C22H26CdCl2N6O12 (#2) by r2SCAN+rVV10 shifted to the HSE06 gap => calculated excess of the optical onset over the energy gap 0.04 eV, photon energy hν at the 10 per micron onset of direct absorption 3.41 eV, direct absorption coefficient at 589 nm 0.00 per μm, ideal solar cell efficiency η (thickness L = 0.5 μm, direct absorption) 1.6 %
V2Eu2CaO8 (#166) by r2SCAN shifted to the HSE06 gap => calculated excess of the optical onset over the energy gap 0.06 eV, photon energy hν at the 10 per micron onset of direct absorption 1.75 eV, direct absorption coefficient at 589 nm 45 per μm, ideal solar cell efficiency η (thickness L = 0.5 μm, direct absorption) 25.3 %
PbLu2Br2 (R-3m) by r2SCAN+rVV10 shifted to the HSE06 gap => calculated excess of the optical onset over the energy gap 0.78 eV, photon energy hν at the 10 per micron onset of direct absorption 1.10 eV, ideal solar cell efficiency η (thickness L = 0.5 μm, direct absorption) 2.6 %
NbCsS4 (#15) by r2SCAN+rVV10 shifted to the HSE06 gap => calculated excess of the optical onset over the energy gap 0.07 eV, photon energy hν at the 10 per micron onset of direct absorption 2.07 eV, direct absorption coefficient at 589 nm 12 per μm, ideal solar cell efficiency η (thickness L = 0.5 μm, direct absorption) 26.8 %
NaNi3O6 (C2/m) by r2SCAN+U shifted to the HSE06 gap => calculated excess of the optical onset over the energy gap 0.07 eV, photon energy hν at the 10 per micron onset of direct absorption 3.20 eV, direct absorption coefficient at 589 nm 0.00 per μm, ideal solar cell efficiency η (thickness L = 0.5 μm, direct absorption) 13.0 %
Ce2PuO6 (P-3m1) by r2SCAN shifted to the HSE06 gap => calculated excess of the optical onset over the energy gap 0.29 eV, photon energy hν at the 10 per micron onset of direct absorption 2.81 eV, direct absorption coefficient at 589 nm 0.00 per μm, ideal solar cell efficiency η (thickness L = 0.5 μm, direct absorption) 6.9 %
Ba2TiSe4 (P21/m) by r2SCAN+rVV10 shifted to the HSE06 gap => calculated excess of the optical onset over the energy gap 0.12 eV, photon energy hν at the 10 per micron onset of direct absorption 3.06 eV, direct absorption coefficient at 589 nm 0.00 per μm, ideal solar cell efficiency η (thickness L = 0.5 μm, direct absorption) 6.7 %
Mo2Sm2O7 (#88) by r2SCAN+U shifted to the HSE06 gap (remark: 4f levels left out) => calculated excess of the optical onset over the energy gap 0.52 eV, photon energy hν at the 10 per micron onset of direct absorption 2.00 eV, direct absorption coefficient at 589 nm 11 per μm, ideal solar cell efficiency η (thickness L = 0.5 μm, direct absorption) 17.4 %
VTi2Na3O6 (#2) by r2SCAN+U shifted to the HSE06 gap => calculated excess of the optical onset over the energy gap 0.03 eV, photon energy hν at the 10 per micron onset of direct absorption 1.85 eV, ideal solar cell efficiency η (thickness L = 0.5 μm, direct absorption) 26.1 %
TaO2 (I41/a) by r2SCAN shifted to the HSE06 gap => calculated excess of the optical onset over the energy gap 0.25 eV, photon energy hν at the 10 per micron onset of direct absorption 1.74 eV, direct absorption coefficient at 589 nm 24 per μm, ideal solar cell efficiency η (thickness L = 0.5 μm, direct absorption) 24.5 %
Ga2BeTe4 (#82) by r2SCAN+rVV10 shifted to the HSE06 gap => calculated excess of the optical onset over the energy gap 0.78 eV, photon energy hν at the 10 per micron onset of direct absorption 2.68 eV, direct absorption coefficient at 589 nm 0.46 per μm, ideal solar cell efficiency η (thickness L = 0.5 μm, direct absorption) 12.3 %
CrCuP2S6 (#14) by r2SCAN+rVV10 shifted to the HSE06 gap => calculated excess of the optical onset over the energy gap 0.06 eV, photon energy hν at the 10 per micron onset of direct absorption 2.65 eV, direct absorption coefficient at 589 nm 0.00 per μm, ideal solar cell efficiency η (thickness L = 0.5 μm, direct absorption) 14.6 %
KAgMnBr6 (P312) by r2SCAN+U+rVV10 shifted to the HSE06 gap => calculated excess of the optical onset over the energy gap 0.16 eV, photon energy hν at the 10 per micron onset of direct absorption 0.79 eV, direct absorption coefficient at 589 nm 29 per μm, ideal solar cell efficiency η (thickness L = 0.5 μm, direct absorption) 15.9 %
Ca3As4 (#43) by r2SCAN+rVV10 shifted to the HSE06 gap => calculated excess of the optical onset over the energy gap 0.42 eV, photon energy hν at the 10 per micron onset of direct absorption 1.69 eV, direct absorption coefficient at 589 nm 28 per μm, ideal solar cell efficiency η (thickness L = 0.5 μm, direct absorption) 21.4 %
Ag5AsSe4 (#1) by r2SCAN+rVV10 shifted to the HSE06 gap => calculated excess of the optical onset over the energy gap 0.43 eV, photon energy hν at the 10 per micron onset of direct absorption 2.22 eV, direct absorption coefficient at 589 nm 3.8 per μm, ideal solar cell efficiency η (thickness L = 0.5 μm, direct absorption) 21.7 %
Ru3Ba2O8 (#12) by r2SCAN shifted to the HSE06 gap => calculated excess of the optical onset over the energy gap 0.02 eV, photon energy hν at the 10 per micron onset of direct absorption 2.22 eV, direct absorption coefficient at 589 nm 5.7 per μm, ideal solar cell efficiency η (thickness L = 0.5 μm, direct absorption) 23.5 %
Nb10BaSiO19 (#173) by r2SCAN shifted to the HSE06 gap => calculated excess of the optical onset over the energy gap 0.01 eV, photon energy hν at the 10 per micron onset of direct absorption 1.79 eV, direct absorption coefficient at 589 nm 22 per μm, ideal solar cell efficiency η (thickness L = 0.5 μm, direct absorption) 32.6 %
V13BaO18 (#2) by r2SCAN+U shifted to the HSE06 gap => calculated excess of the optical onset over the energy gap 0.07 eV, photon energy hν at the 10 per micron onset of direct absorption 1.59 eV, direct absorption coefficient at 589 nm 41 per μm, ideal solar cell efficiency η (thickness L = 0.5 μm, direct absorption) 30.5 %
MnScAsO (#129) by r2SCAN shifted to the HSE06 gap => calculated excess of the optical onset over the energy gap 0.60 eV, photon energy hν at the 10 per micron onset of direct absorption 2.08 eV, direct absorption coefficient at 589 nm 11 per μm, ideal solar cell efficiency η (thickness L = 0.5 μm, direct absorption) 16.1 %
Sc2S3 (#62) by r2SCAN shifted to the HSE06 gap => calculated excess of the optical onset over the energy gap 0.35 eV, photon energy hν at the 10 per micron onset of direct absorption 3.10 eV, direct absorption coefficient at 589 nm 0.00 per μm, ideal solar cell efficiency η (thickness L = 0.5 μm, direct absorption) 7.7 %
PdCdK2O4 (#10) by r2SCAN shifted to the HSE06 gap => calculated excess of the optical onset over the energy gap 0.66 eV, photon energy hν at the 10 per micron onset of direct absorption 3.41 eV, direct absorption coefficient at 589 nm 0.11 per μm, ideal solar cell efficiency η (thickness L = 0.5 μm, direct absorption) 10.9 %
Cs3LaCe2Te6 (C2/m) by r2SCAN+rVV10 shifted to the HSE06 gap => calculated excess of the optical onset over the energy gap 1.33 eV, photon energy hν at the 10 per micron onset of direct absorption 3.90 eV, direct absorption coefficient at 589 nm 0.00 per μm, ideal solar cell efficiency η (thickness L = 0.5 μm, direct absorption) 3.1 %
BaNa2OTe (#123) by r2SCAN+rVV10 shifted to the HSE06 gap => calculated excess of the optical onset over the energy gap 0.61 eV, photon energy hν at the 10 per micron onset of direct absorption 3.91 eV, direct absorption coefficient at 589 nm 0.00 per μm, ideal solar cell efficiency η (thickness L = 0.5 μm, direct absorption) 2.6 %
NaK2BAs2 (#12) by r2SCAN+rVV10 shifted to the HSE06 gap => calculated excess of the optical onset over the energy gap 0.48 eV, photon energy hν at the 10 per micron onset of direct absorption 2.78 eV, direct absorption coefficient at 589 nm 0.00 per μm, ideal solar cell efficiency η (thickness L = 0.5 μm, direct absorption) 10.7 %